DFT results

Q: What does OFR2 give for a Ga dopant on a Sn site in SnRh2Y [I4/mmm, tetragonal] (sublattice concentration 1/8) (remark: doubtful: it includes the strain energy of another functional's geometry)?
A: The energy of substitution is 0.10 eV.

Task: estimate the DFT-r2SCAN result for a Te dopant on a Zn site in monoclinic WZnO4 (sublattice concentration 1/4) (remark: doubtful).
Answer: energy of substitution 5.48 eV

Task: estimate the DFT-PBEsol result for a Ga dopant on a Si site (site 4 of 5) in GeSi7 [Pmma, orthorhombic] (sublattice concentration 1/28) (remark: doubtful).
Answer: energy of substitution 0.62 eV

Task: estimate the DFT-HSE06 result for Br substituting for O (2-fold site) in BaSi4O9 [P-6c2] (1 in 18) (remark: doubtful: two programs disagree under PBEsol).
Answer: energy of substitution 7.40 eV

Task: estimate the r2SCAN+SOC result for a Rb dopant on a Ba site (10-fold site) in AlBa3O5 [I4/mcm, tetragonal] (sublattice concentration 1/24) (remark: doubtful: it includes the strain energy of another functional's geometry).
Answer: energy of substitution 4.68 eV

Q: What does DFT-PBEsol give for La substituting for Ca in CaYNi2As2 [P-3m1] (1 in 4)?
A: The energy of substitution is -0.75 eV.

Q: What does DFT-PBEsol give for Ta substituting for Zr (15-fold site) in Zr5Ge3 [P63/mcm] (1 in 20)?
A: The energy of substitution is 1.30 eV.

Task: estimate the DFT-HSE06 result for a Mo dopant on a Pd site in PdTa [P4/nmm, tetragonal] (sublattice concentration 1/16) (remark: doubtful: it includes the strain energy of another functional's geometry).
Answer: energy of substitution 1.92 eV